Computed values

TiN: the TiN(001) surface with 1 N, 1 O and 2 H added, structure 8fda52 / PBEsol / energy change from the start: -0.43 eV
SiC: 4H-SiC with 3 C added and 1 Si removed, structure 1ddd65 / r²SCAN / energy change from the start: -5.16 eV